Calculated properties

PET-MAD-S 1.6 (machine-learned potential) gives Ag5AuCu10 in Immm, #71 a cell volume V of 440.4 Å³, a number of formula units Z of 2 and a volume per atom of 13.76 Å³. DFT-PBEsol gives KNaTe in P4/nmm, #129 a volume of the unit cell of 205.3 Å³ and a number of atoms in the cell of 6. DFT (r2SCAN) predicts that CoIBr in Cc, #9 has a conventional cell volume (12 atoms) of 411.7 Å³ and a volume per atom of 34.31 Å³. DFT-PBEsol predicts that RhBe2 in Cmcm has a volume of the conventional unit cell (Z = 4) of 116.9 Å³ and a volume per atom of 9.740 Å³. hybrid DFT (HSE06) predicts that Ba2Ag2ZnO2S2 in I4/mmm, #139 has a volume of the unit cell (18 atoms) of 341.8 Å³. HISS gives Mg4PdAg2 in R-3m, #166 a conventional cell volume (hexagonal axes, Z = 3) of 410.1 Å³ and a volume per atom of 19.53 Å³. PET-OMat-S (machine-learned potential) gives KTaAs2 in I-42d, #122 a unit cell volume (16 atoms) of 556.4 Å³ and a volume per atom of 34.77 Å³. DFT (r2SCAN) predicts that CaGa2Ge2 in P-3m1, #164 has a cell volume V of 108.2 Å³ and a number of formula units Z of 1. r2SCAN+U predicts that CuBe4O5 in P42/mmc, #131 has a volume of the unit cell of 151.2 Å³ and a number of atoms in the cell of 20. WC predicts that RbScSe2 in R-3m, #166 has a unit cell volume (hexagonal axes) of 319.9 Å³ and a number of atoms in the cell of 12. hybrid DFT (HSE06) gives SnTa4O11 in P2/c, #13 a unit cell volume of 401.9 Å³ and a number of atoms in the cell of 32. DFT (r2SCAN) gives YCuPbS3 in P21/m, #11 a volume of the conventional unit cell of 260.6 Å³ and a number of atoms in the cell of 12. optB86b-vdW predicts that Cd(NH3)I2 in R3m, #160 has a conventional cell volume (hexagonal axes, Z = 3) of 512.8 Å³. SevenNet-l3i5 (machine-learned potential) predicts that MoPdSe4 in P21/c, #14 has a unit cell volume (12 atoms) of 243.2 Å³. PET-OMat-S (machine-learned potential) gives Sc6HfZrCu4 in I4/mmm a unit cell volume of 461.5 Å³ and a number of atoms in the cell of 24. hybrid DFT (HSE06) gives ZnIn2S4 in P-42m a unit cell volume (7 atoms) of 170.0 Å³ and a volume per atom of 24.29 Å³. DFT-PBEsol predicts that NbHg6 in Fm-3m, #225 has a unit-cell volume (Z = 4) of 629.6 Å³. TPSS gives SrNiSi in P4/nmm, #129 a volume of the unit cell (Z = 2) of 139.0 Å³. DFT (r2SCAN) gives K7SrAl8O15N in P-1 a unit cell volume (64 atoms) of 909.4 Å³ and a volume per atom of 14.21 Å³. DFT (r2SCAN) predicts that Ti4IrPd3 in P4/mmm has a volume of the conventional unit cell (Z = 1) of 122.7 Å³. r2SCAN+rVV10 predicts that PbBrCl in P4/nmm, #129 has a unit cell volume (6 atoms) of 164.6 Å³ and a volume per atom of 27.44 Å³. DFT-PBEsol gives Sr3HgF8 in Pm-3m a cell volume V (12 atoms) of 186.7 Å³. DFT-PBEsol gives CoNiV2P4 in P-3m1, #164 a volume of the conventional unit cell (8 atoms) of 99.53 Å³. PET-MAD-S 1.6 (machine-learned potential) gives Cs2PbCl3I in I4mm, #107 a cell volume V (Z = 2) of 591.2 Å³. hybrid DFT (HSE06) predicts that Sr2SnGaSi in Pm has a unit cell volume of 139.9 Å³ and a number of atoms in the cell of 5. r2SCAN+rVV10 predicts that Rb3KNa2Br6 in C2/m, #12 has a volume of the unit cell (Z = 2) of 818.4 Å³ and a volume per atom of 34.10 Å³. DFT-PBEsol predicts that Sr2In6Cd in P-3m1, #164 has a volume of the unit cell (9 atoms) of 243.6 Å³ and a volume per atom of 27.07 Å³. PET-OMat-S (machine-learned potential) gives Ir5Ni in P4/mmm, #123 a unit cell volume (6 atoms) of 83.55 Å³ and a volume per atom of 13.92 Å³. DFT-PBEsol predicts that ordered HgSn0.5Si0.5As2 in C2, #5 has a conventional cell volume of 416.6 Å³ and a number of atoms in the cell of 16. DFT-PBEsol predicts that RbAuTeSe2 in C2/c has a unit cell volume (20 atoms) of 603.0 Å³ and a volume per atom of 30.15 Å³. r2SCAN+rVV10 gives MoIn10S2 in P3m1, #156 a volume of the unit cell of 311.5 Å³ and a number of formula units Z of 1. DFT-PBEsol predicts that α-NaS in P-62m has a unit cell volume (12 atoms) of 263.0 Å³ and a volume per atom of 21.91 Å³.